Simulation summary

r2SCAN + spin-orbit coupling predicts that Ni3Ir in Cmmm has a spin magnetization μ₀M of 0.64 T.
r2SCAN predicts that Mo13Sn2 in I4/mmm has a ρ_calc of 9.69 g/cm^3, a cohesion energy of 5.23 eV atom⁻¹ and an electronic density of states at the Fermi level N(EF) of 0.546 per eV per atom.
r2SCAN gives Ba2MgGe2O7 in P-421m (at 300 K) a median MFP of heat-carrying phonons of 45 nm, a median group velocity of heat-carrying phonons of 2.4 km/s and a median phonon scattering time for heat-carrying modes of 15 ps.
r2SCAN+U and HSE06 predicts that NiSbBO5 in C2/c (remark: has imaginary modes) has an electronic contribution to the dielectric constant of 3.75, a refractive index (RI) of 1.94, a birefringence of 0.110, a sub-bandgap reflectance of 0.102, a high-frequency polarizability α∞ of 9.11 Å³ per formula unit and a highest polar LO phonon frequency of 1036 cm^-1.
r2SCAN predicts that Ag3Ge2 in Pmma has a magnetic moment per atom of 0.00 Bohr magnetons per atom.
vdW-DF2 predicts that IrSi2 in Fm-3m has a B0 of 135 GPa.
r2SCAN predicts that Sr2YGeS5 in Cmc2_1 has an elastic modulus c11 of 135 GPa, an elastic modulus c12 of 30.0 GPa, an elastic modulus c13 of 25.8 GPa, an elastic modulus c22 of 64.6 GPa, an elastic modulus c23 of 33.5 GPa and an elastic modulus c33 of 58.1 GPa.
r2SCAN+U gives AgCoF5 in C2/c a B0 of 35 GPa.
r2SCAN+rVV10 gives WTe2 in P-6m2 a volume of 26.2 Å³ per atom.
r2SCAN+rVV10 gives Ta2Te5 in C2/m an E_f of -0.36 eV atom⁻¹.
HSE06 + spin-orbit coupling predicts that BiIrSe in P213 has a thermopower S (undoped, T = 600 K) of 170 uV/K and a thermopower S (undoped, T = 900 K) of 112 uV/K.
r2SCAN+rVV10 predicts that alpha-GeTe in R3m has an elastic modulus c11 of 101 GPa, an elastic modulus c12 of 18.9 GPa, an elastic modulus c13 of 20.5 GPa, an elastic modulus c33 of 40.3 GPa, an elastic modulus c44 of 34.6 GPa and an elastic modulus c14 of -21.0 GPa.
r2SCAN+rVV10 gives Tl2NbCl6 in I4/mmm an average Bader charge of Tl of 0.80 e, an average Bader charge of Nb of 2.19 e and an average Bader charge of Cl of -0.63 e.
r2SCAN + spin-orbit coupling predicts that n-type carriers in Ba3Sc2O5S in P4/mmm has a peak τ-scaled power factor σS²/τ at 300 K under the constraint abs(S) ≥ 100 μV K⁻¹ of 3.8 ×10¹⁰ W/(m K² s).
r2SCAN+rVV10 gives C26H34N2O4 in P1 a valence-band separation Ev1 − Ev2 of 0.01 eV.
r2SCAN gives CaPdPb in Pnma a B0 of 65 GPa.
r2SCAN+rVV10 gives PrSmNBr3 in C2/m a Pr 5d orbital occupancy per atom of 1.6, an occupied Pr 5d band center relative to the valence band maximum of -2.30 eV, a Sm 5d orbital occupancy per atom of 1.7, an occupied Sm 5d band center relative to the valence band maximum of -2.33 eV, a N 2p orbital occupancy per atom of 4.0 and an occupied N 2p band center relative to the valence band maximum of -0.97 eV.
r2SCAN+rVV10 gives ordered GaSb0.75As0.25 in P-43m (at 300 K) a median MFP of heat-carrying phonons of 300 nm, a median group velocity of heat-carrying phonons of 2.3 km/s and a median phonon scattering time for heat-carrying modes of 110 ps.
r2SCAN with HSE06 band edges gives scandium substituting for magnesium (Sc_Mg) in Li2MgBr4 in Cmmm (in the growth that favours it most) a defect formation energy at mid-gap of -0.74 eV.
r2SCAN predicts that TbFeC in P4_2/mmc has a ρ_calc of 7.82 g/cm^3, a formation energy with respect to competing phases of 24 meV/atom and an electronic density of states at the Fermi level N(EF) of 0.34 per eV per atom.
r2SCAN+U gives Ba2Cu2F7 in P-1 a Vzz(Ba) of 11.2 ×10²¹ V/m², a (Vxx − Vyy)/Vzz at the Ba site of 0.93, an unsigned quadrupole coupling constant (QCC) of Ba of 63.6 MHz, a highest-frequency Ba NQR line of 36.1 MHz, a Vzz(Cu) of -2.48 ×10²¹ V/m² and a (Vxx − Vyy)/Vzz at the Cu site of 0.52.
r2SCAN with HSE06 band edges predicts that interstitial Bi in Bi14O16(SeO4)5 in C2 (in equilibrium with the phases into which the crystal would decompose) has a defect formation energy at mid-gap of 4.24 eV.
r2SCAN gives La2PtGa8 in P4/mmm a width of the hyperbolic frequency range of 0.00 eV and a mean interband ε″ (800–2500 nm) of 45.
r2SCAN and r2SCAN+rVV10 predicts that Y2SnS4 in C2/m has a highest polar LO phonon frequency of 341 cm^-1.